Computed values

- tetragonal Mg3Au2In [P4/mmm]: r2SCAN elastic constant C11 88.7 GPa, elastic constant C12 58.1 GPa, elastic constant C13 60.8 GPa, elastic constant C33 68.2 GPa, elastic constant C44 28.5 GPa, elastic constant C66 44.2 GPa
- monoclinic Pb2Mn3(HPO4)2(PO4)2 [P2_1/c]: r2SCAN+U AFM ordering temperature (T_N) 5.7 K, mean-field ordering temperature 12 K, asymptotic Curie temperature -10 K
- Zn3WN4 [Pmn21], interstitial N: HSE06 (remark: further charges may be stable) triple donor level (2+/3+) above E_v 0.23 eV, triple donor level (2+/3+) below E_c 3.61 eV, double donor level (1+/2+) above E_v 0.37 eV, double donor level (1+/2+) below E_c 3.48 eV, donor level (0/1+) above E_v 1.40 eV, donor level (0/1+) below E_c 2.45 eV
- Cu6SnWSe8 [F-43m], Sb on Sn's site: r2SCAN with HSE06 band edges (remark: further charges may be stable) number of unpaired electrons (q = 0) 1
- TiO2-Al2O3-La2O3 glass (molar ratio 77.3:12.3:10.4): r2SCAN+rVV10 (remark: a learned potential made the glass) mass density ρ_m 4.355 g/cm³, elastic modulus (E) 125.795 GPa, cation coordination number (mean) 5.830, mean bond length ⟨d⟩ 2.064 Å, formation energy E_f -3.399 eV per atom
- ψ-Au3In2, (0001) slab, In-terminated, with Au beneath: r2SCAN work function Φ 4.28 eV
- spinel cadmium chromite: MS2 ΔH_f -2.02 eV per atom
- orthorhombic potassium triselenide (K2Se3) [Cmc2_1]: r2SCAN+rVV10 spontaneous polarisation 41.9 μC/cm², upper limit of the energy barrier to polarisation reversal 77.3 meV/atom, upper bound on the polar well depth 77.3 meV/atom, excess energy of the non-polar reference phase over the polar crystal 77.3 meV/atom
- tetragonal BaCu2F8 [I422]: r2SCAN V_zz(Ba) -7.69 ×10²¹ V/m², asymmetry parameter η of the Ba EFG tensor 0.00, unsigned quadrupole coupling constant (QCC) of Ba 43.9 MHz, highest-frequency Ba NQR line 21.9 MHz, V_zz(Cu) -23.3 ×10²¹ V/m², asymmetry parameter η of the Cu EFG tensor 0.01
- monoclinic Cu3AgCd2Si2Te8 [C2]: BLYP average volume per atom 31.6 Å3/atom
- orthorhombic TaNi3Pd2 [Cmmm]: r2SCAN CIELAB lightness 82, a* 1, CIELAB yellow-blue coordinate b* -1, chroma (C*_ab) 1
- hexagonal Gd2Co2Br [P-6m2]: r2SCAN unscreened Drude ħω_p 2.49 eV, unscreened plasma energy (minimum over polarisation directions) 1.30 eV, energy of the lowest-lying plasmon 10.05 eV, solar-weighted absorptance of an optically thick sample 57 %, visible light transmittance of a 10 nm film 32 %, width of the hyperbolic frequency range 0.00 eV
- rhombohedral Sn3SeS5 [R3], -0.75% uniaxial strain along [11-20]: r2SCAN+D3(BJ) mean ε_trans 0.196 %
- tetragonal ordered Hf0.5Zr0.5N [P4/mmm]: r2SCAN mass per unit volume 10.48 g/cm³, signed distance to the hull of all other phases (positive above) 67 meV/atom, density of states at the Fermi level 0.31 per eV per atom
- Rb3YNp2S6 [C2/m], 237Np Mössbauer spectrum: r2SCAN+rVV10 Np isomer shift relative to NpAl2 22 mm/s
- cubic CuInCr4S8 [F-43m], Cr 2p, reference: chromium, in space group 229: r2SCAN electron binding energy with the valence band edge E_v taken as zero 574.23 eV, core-level shift (CLS) -0.03 eV, ΔBE (initial-state contribution) -0.99 eV, final-state part of the XPS binding energy shift 0.95 eV
- tetragonal Cu2VSe4 [P-42m]: r2SCAN+rVV10 CIELAB lightness 62, a* 4, CIELAB yellow-blue coordinate b* 0.00, chroma (C*_ab) 4
- tetragonal PdAu4Zn5 [P4/mmm]: r2SCAN (remark: metallic, and in good metals electrons carry most of the heat) Pugh ratio (K/G) 6.43, longitudinal wave velocity 3.57 km/s, transverse speed of sound 1.28 km/s, Debye sound velocity v_D 1.45 km/s, Debye temperature θ_D 174 K, κ_L,min 0.55 W/(m K)
- monoclinic Ba2Mg2As2O [C2/m], at 300 K: r2SCAN κ_lat 2.0 W/(m K), monoisotopic lattice thermal conductivity 2.0 W/(m K), lattice thermal conductivity at a grain size of 100 nm 1.4 W/(m K), lattice contribution to the thermal diffusivity 1.3 mm²/s, volumetric heat capacity at constant volume 1.57 MJ/(m³ K), heat-capacity-weighted relative anharmonic linewidth (% of phonon frequency) 3.1
- monoclinic Nb4Te17I4 [C2/c]: r2SCAN+rVV10 energy above the convex hull 4 meV/atom, cohesive energy 3.38 eV per atom, mass per unit volume 5.85 g/cm³, E_form (SOC) -0.356 eV per atom
- Ga3Se4 [P-3m1]: r2SCAN+rVV10 average volume per atom 23.9 Å3/atom
- tetragonal Nb2Ga [I4/mcm]: r2SCAN ε′(633 nm) 1.1, absorptive part ε_2 of the complex permittivity for 633 nm light 25
- monoclinic RbIn2MoF8 [C2/m]: r2SCAN+U energy above the convex hull 97 meV/atom, mass per unit volume 4.54 g/cm³
- orthorhombic Ti2VMoSi4 [Pmm2]: PET-OMat-S (machine-learned potential) average volume per atom 14.5 Å3/atom